- Zn3AsI3 (space group Pmm2, no. 25): HSE06 computed energy gap 2.5 eV
- GaAlB2P4 (space group Amm2, no. 38): HSE06 computed energy gap 1.5 eV
- Cd6S3Se2Te (space group P31m, no. 157): AM05+U computed energy gap 0.6 eV
- Zr3AuGa (space group Pmc21, no. 26): r²SCAN computed energy gap 0.0 eV
- MgRuO4 (space group I41md, no. 109): HSE06 computed energy gap 0.1 eV
- Gd0.125Y0.875VO4 (space group I41/amd), random alloy: HSE06 computed energy gap 4.5 eV
- MgAlAsSe (space group Pmn21, no. 31): HSE06 computed energy gap 2.5 eV
- double perovskite Ba2LuRuO6, initial space group R-3: HSE06 (remark: not the ground state) computed energy gap 2.1 eV
- Sc2Co3Ge4 (space group Cmce, no. 64): r²SCAN computed energy gap 0.0 eV
- C14H12CdN6O6 (space group P21/c, no. 14): r2SCAN+rVV10 computed energy gap 2.4 eV
- CaYCo4P4 (space group P4/mmm, no. 123): r²SCAN computed energy gap 0.0 eV
- Na2BaAg2Sb2 (space group R-3m, no. 166): HSE06 computed energy gap 0.3 eV
- KEu2Br6 (space group P-31m): HSE06 computed energy gap 0.0 eV
- HfZr3Sb2P2 (space group P3m1, no. 156), (10-10) in-plane biaxial strain of -1.5%, no out-of-plane cell relaxation: r²SCAN computed energy gap 0.0 eV
- Bi15Po2O16Cl15 (space group Cm, no. 8): HSE06+D3 computed energy gap 2.0 eV
- Rh4Pt3Sn (space group C2/m, no. 12): HSE06 computed energy gap 0.0 eV
- TlMn(SO4)2 (space group P-1): HSE06 computed energy gap 2.8 eV
- C16H18O3 (space group P21, no. 4): HSE06 computed energy gap 3.4 eV
- SrO2 (space group C2/c): DD-RSH-CAM computed energy gap 7.6 eV
- NbAu2 (space group P6/mmm, no. 191), (11-20) facet, film 6.9 angstroms in thickness: rev-vdW-DF2 computed energy gap 0.0 eV
- In2Al3PAs4 (space group Imm2): GW (G₀W₀@HSE06) computed energy gap 1.9 eV
- PbTi2SnW2O12 (space group Pc, no. 7): r²SCAN computed energy gap 2.0 eV
- D1a WNi4: MS-PBEl computed energy gap 0.0 eV
- C18H14N2 (space group Pc, no. 7): HSE06 computed energy gap 3.8 eV